Simulation summary

Q: What does DFT (r2SCAN) give for Ce3NdSm4N8 (R-3m)?
A: The energy above hull is 3 meV/atom, the states at Fermi level is 0.46 per eV per atom, the unenhanced Sommerfeld coefficient is 17.1 mJ/(mol K²), the density is 8.14 g/cm³ and the net moment without the 4f moments of Nd and Sm is 0.00 μB per formula unit.

Q: What does DFT (r2SCAN) give for NbRhPt (Cmcm)?
A: The energy above hull is 35 meV/atom, the cohesive energy is 6.49 eV/atom, the states at Fermi level is 0.72 per eV per atom, the unenhanced Sommerfeld coefficient is 5.07 mJ/(mol K²), the density is 13.95 g/cm³ and the formation energy with spin-orbit coupling is -0.631 eV/atom.

Task: estimate the r²SCAN+U+rVV10 result for AgV2Br6 (P-31m).
Answer: energy above hull 27 meV/atom, states at Fermi level 0.42 per eV per atom, unenhanced Sommerfeld coefficient 8.91 mJ/(mol K²) and density 4.94 g/cm³

Task: estimate the DFT (r2SCAN) result for La6Rh2Sn (C2/m).
Answer: energy above hull 90 meV/atom, cohesive energy 4.78 eV/atom, states at Fermi level 0.84 per eV per atom, unenhanced Sommerfeld coefficient 17.82 mJ/(mol K²), density 7.22 g/cm³ and formation energy with spin-orbit coupling -0.587 eV/atom

Q: What does DFT (r2SCAN) give for La2MgPd4Ge3 (P-4m2)?
A: The energy above hull is 33 meV/atom, the cohesive energy is 4.63 eV/atom, the states at Fermi level is 0.45 per eV per atom, the unenhanced Sommerfeld coefficient is 10.6 mJ/(mol K²) and the density is 7.95 g/cm³.

Task: estimate the DFT (r2SCAN) result for CuAgAl (C2/m).
Answer: energy above hull 84 meV/atom, cohesive energy 3.53 eV/atom, states at Fermi level 0.24 per eV per atom, unenhanced Sommerfeld coefficient 1.68 mJ/(mol K²) and density 7.59 g/cm³

Task: estimate the DFT (r2SCAN) result for RhSn4 (P3121).
Answer: energy above hull 25 meV/atom, cohesive energy 3.92 eV/atom, states at Fermi level 0.35 per eV per atom, unenhanced Sommerfeld coefficient 4.05 mJ/(mol K²), density 8.23 g/cm³ and formation energy with spin-orbit coupling -0.215 eV/atom

Task: estimate the DFT (r2SCAN) result for Zr4PdCu3 (Cm).
Answer: energy above hull 30 meV/atom, cohesive energy 5.09 eV/atom, states at Fermi level 0.71 per eV per atom, unenhanced Sommerfeld coefficient 13.36 mJ/(mol K²) and density 7.72 g/cm³

Task: estimate the DFT (r2SCAN) result for YZr3Rh4 (R-3m).
Answer: energy above hull 37 meV/atom, cohesive energy 6.20 eV/atom, states at Fermi level 0.47 per eV per atom, unenhanced Sommerfeld coefficient 8.96 mJ/(mol K²) and density 8.52 g/cm³

Task: estimate the DFT (r2SCAN) result for In7GaSn4 (C2/m).
Answer: energy above hull 108 meV/atom, cohesive energy 2.61 eV/atom, states at Fermi level 0.48 per eV per atom, unenhanced Sommerfeld coefficient 13.6 mJ/(mol K²), density 6.76 g/cm³ and formation energy with spin-orbit coupling 0.107 eV/atom

Q: What does DFT (r2SCAN) give for MgTa2Rh3 (P4/mmm)?
A: The energy above hull is 54 meV/atom, the cohesive energy is 6.20 eV/atom, the states at Fermi level is 0.71 per eV per atom, the unenhanced Sommerfeld coefficient is 10.02 mJ/(mol K²), the density is 12.42 g/cm³ and the formation energy with spin-orbit coupling is -0.543 eV/atom.

Task: estimate the DFT (r2SCAN) result for Ca2MgIr2 (C2/c).
Answer: energy above hull 49 meV/atom, cohesive energy 4.42 eV/atom, states at Fermi level 0.48 per eV per atom, unenhanced Sommerfeld coefficient 5.65 mJ/(mol K²), density 7.47 g/cm³ and formation energy with spin-orbit coupling -0.376 eV/atom

Task: estimate the r²SCAN+rVV10 result for Pt2SnBi3 (Pm).
Answer: energy above hull 21 meV/atom, cohesive energy 4.21 eV/atom, states at Fermi level 0.28 per eV per atom, unenhanced Sommerfeld coefficient 3.96 mJ/(mol K²), density 12.32 g/cm³ and formation energy with spin-orbit coupling -0.263 eV/atom

Task: estimate the DFT (r2SCAN) result for ordered Ta0.5Nb0.5Ir (P4/mmm).
Answer: energy above hull 16 meV/atom, cohesive energy 7.78 eV/atom, states at Fermi level 0.71 per eV per atom, unenhanced Sommerfeld coefficient 3.34 mJ/(mol K²), density 17.26 g/cm³ and formation energy with spin-orbit coupling -0.617 eV/atom

Task: estimate the DFT (r2SCAN) result for ordered Mg0.5Zn0.5Pd (P4/mmm).
Answer: energy above hull 0.0 meV/atom, cohesive energy 3.52 eV/atom, states at Fermi level 0.22 per eV per atom, unenhanced Sommerfeld coefficient 1.04 mJ/(mol K²) and density 8.57 g/cm³

Task: estimate the DFT (r2SCAN) result for Mg8PtGe2 (C2/m).
Answer: energy above hull 96 meV/atom, cohesive energy 2.79 eV/atom, states at Fermi level 0.20 per eV per atom, unenhanced Sommerfeld coefficient 5.3 mJ/(mol K²), density 4.12 g/cm³ and formation energy with spin-orbit coupling -0.316 eV/atom